(111) TiNb4 surface (Fmmm), top layer half a plane of Ti, then Nb; DFT (r2SCAN); outer atoms move out from slab middle (Ti): -0.24 Å
Cu2Cd0.333Zn0.667GeSe4 (I-42m), chemically disordered alloy; hybrid DFT (HSE06); calculated band gap: 0.83 eV
Ba2PI (R-3m); DFT-PBEsol (remark: without LO-TO splitting); highest zone-center phonon: 207 cm⁻¹
ScHfIrAu (P4mm); DFT (r2SCAN); states at Fermi level with spin-orbit coupling: 0.76 per eV per atom
ScSbS3 (P21/m); DFT (r2SCAN); bulk modulus: 25 GPa
In5Ga2Sn4 (P2/m); DFT (r2SCAN); volume: 25.5 Å³ per atom
Bi5Se8 (F-43m); DFT (r2SCAN); lattice constant a: 12.07 Å
MgInAl (C2/m); DFT (r2SCAN); reflectance (450 nm): 89 %; reflectance (550 nm): 89 %; reflectance (633 nm): 88 %; reflectance (650 nm): 88 %
amorphous ZrSiO4, interstitial B; hybrid DFT (HSE06) (remark: this method failed its lab check; a learned potential made the glass); standard deviation over sites of the transition level above valence band (+3/+2): 0.41 eV; standard deviation over sites of the transition level above valence band (+2/+1): 0.35 eV; standard deviation over sites of the transition level above valence band (+3/+1): 0.13 eV
Sr5Ga6O14 (P21/c), Ga antisite on the Sr site, site 4e at 0.16 0.09 0.47; hybrid DFT (HSE06); transition level above valence band (+1/0): 3.01 eV; transition level below conduction band (+1/0): 1.76 eV; transition level above valence band (0/-1): 3.24 eV; transition level below conduction band (0/-1): 1.52 eV
MgWPd6 (P4/mmm); DFT (r2SCAN); bulk modulus: 181 GPa
ThCr2Si2-type BaCo2As2; r²SCAN + SOC; orbital moments (spins along [1 −1 0], Co): 0.072 μB; orbital moments (spins along [110], Co): 0.047 μB